BLYP predicts that C54 TiSi2 has a unit-cell volume of 363.3 Å³ and a number of atoms in the cell of 24.
DFT-r2SCAN predicts that NbMnSi (P-62m, no. 189) has a volume of the unit cell (Z = 3) of 129.2 Å³.
DFT-r2SCAN gives Ba24ThZr2RuO32 (P4/mmm, no. 123) a unit cell volume of 1269 Å³, a number of formula units Z of 1 and a volume per atom of 21.15 Å³.
optB88-vdW predicts that NiCO3 (R-3c, no. 167) has a unit-cell volume (hexagonal axes) of 271.2 Å³, a number of formula units Z of 6 and a volume per atom of 9.040 Å³.
DFT-PBE predicts that TaVGe2Si2 (Cm, no. 8) has a volume of the unit cell (Z = 2) of 178.6 Å³.
EAM (force field) gives L12 Fe3Ni (Pm-3m) a unit cell volume of 42.22 Å³ and a number of formula units Z of 1.
HSEsol predicts that monoclinic K3YF6 has a unit cell volume (Z = 2) of 363.8 Å³.
r2SCAN+rVV10 gives Cd3ZnTe4 (C2, no. 5) a unit cell volume of 1051 Å³ and a number of formula units Z of 4.
r2SCAN+rVV10 gives TlPaOCl4 (C2/m, no. 12) a unit-cell volume (Z = 2) of 368.6 Å³.
DFT (LDA) predicts that PbCuSe2 (P4/mmm, no. 123) has a unit cell volume (4 atoms) of 89.15 Å³ and a volume per atom of 22.29 Å³.
r2SCAN+U gives NiAu2GaO4 (P-3m1) a unit cell volume (8 atoms) of 94.32 Å³ and a volume per atom of 11.79 Å³.
DFT-r2SCAN gives Rb3AgF7 (P4/mbm, no. 127) a volume of the conventional unit cell of 396.0 Å³ and a number of atoms in the cell of 22.
PET-OMat-S (machine-learned potential) predicts that HfSb3 (Cmcm, no. 63) has a unit cell volume (Z = 4) of 400.3 Å³.
DFT-r2SCAN gives Rb3B6O10Cl (R3m, no. 160) a conventional cell volume (hexagonal axes, Z = 3) of 825.6 Å³.
CHGNet 0.3.0 (machine-learned potential) predicts that IrCu2 (I4/mmm, no. 139) has a unit cell volume of 78.32 Å³ and a number of atoms in the cell of 6.
TPSS gives SrPtO3 (P63mc) a unit-cell volume (Z = 2) of 148.3 Å³.
DFT-r2SCAN gives Ag3Mn(NO3)F6 (P1, no. 1) a cell volume V (Z = 1) of 176.5 Å³ and a volume per atom of 12.61 Å³.
MACE-MPA-0 (machine-learned potential) predicts that rutile-type OsO2 has a volume of the unit cell of 65.22 Å³ and a number of formula units Z of 2.
DFT (LDA) gives ZnTe (R3m, no. 160) a volume of the conventional unit cell (hexagonal axes) of 162.4 Å³, a number of formula units Z of 3 and a volume per atom of 27.06 Å³.
GFN1-xTB (tight binding) predicts that InGa4Al2N7 (R3m, no. 160) has a unit cell volume (hexagonal axes, 42 atoms) of 561.0 Å³.
DFT-r2SCAN predicts that Cu2AlGaS4 (I-4, no. 82) has a conventional cell volume of 295.5 Å³ and a number of formula units Z of 2.
PET-MAD-S 1.6 (machine-learned potential) predicts that CdBe3S2Te2 (Pm) has a unit cell volume of 168.2 Å³, a number of formula units Z of 1 and a volume per atom of 21.02 Å³.
PET-OMAD-S (machine-learned potential) predicts that Al2PSb (P-4m2, no. 115) has a cell volume V of 97.72 Å³ and a number of formula units Z of 1.
r2SCAN+U predicts that YWO4 (C2, no. 5) has a volume of the unit cell of 293.3 Å³, a number of formula units Z of 4 and a volume per atom of 12.22 Å³.